Calculated properties

| Crystal | Symmetry | Theory | Cell volume V [Å³] | Number of formula units Z |
|---|---|---|---|---|
| Al6N2P3As | P3m1 | PBEsol | 206.7 | 1 |